Computed values

r2SCAN predicts that Ti₃NiTe₆ (R3̄) has a N_3d(E_F) of Ni in states/(eV·Ni atom) of 0.59, a N_3d(E_F) of Ti in states/(eV·Ti atom) of 0.87, a N_5s(E_F) of Te in states/(eV·Te atom) of 0.012 and a N_5p(E_F) of Te in states/(eV·Te atom) of 0.16.